Ru$_3$Ni$_3$Ta$_2$ in Pmmm, #47 by DFT (r2SCAN) → cohesive energy with spin-orbit coupling 6.18 eV/atom
PtMnS$_4$ in C2/m, #12 by r2SCAN+rVV10 → cohesive energy with spin-orbit coupling 4.14 eV/atom
NZP-type RbHf$_2$P$_3$O$_{12}$ by DFT (r2SCAN) → cohesive energy with spin-orbit coupling 6.17 eV/atom
LiTaF6 in Fm-3m by DFT (r2SCAN) → cohesive energy with spin-orbit coupling 5.28 eV/atom
HfCrNaS$_4$ in P2/m, #10 by DFT (r2SCAN) → cohesive energy with spin-orbit coupling 4.70 eV/atom
PtCo$_2$Rb$_2$S$_4$ in Fmmm, #69 by DFT (r2SCAN) → cohesive energy with spin-orbit coupling 3.87 eV/atom
C$_9$H$_{11}$Cl$_3$N$_6$Pt in P2$_1$/m, #11 by r2SCAN+rVV10 → cohesive energy with spin-orbit coupling 4.54 eV/atom
OsNa$_2$K$_3$O$_6$ in C2/m, #12 by DFT (r2SCAN) → cohesive energy with spin-orbit coupling 4.03 eV/atom
Os$_2$MgO$_6$ in P4$_2$/mnm, #136 by DFT (r2SCAN) → cohesive energy with spin-orbit coupling 5.40 eV/atom
C$_3$H$_8$Cl$_5$N$_2$NaO$_2$Os in P$\bar{1}$, #2 by r2SCAN+rVV10 → cohesive energy with spin-orbit coupling 4.00 eV/atom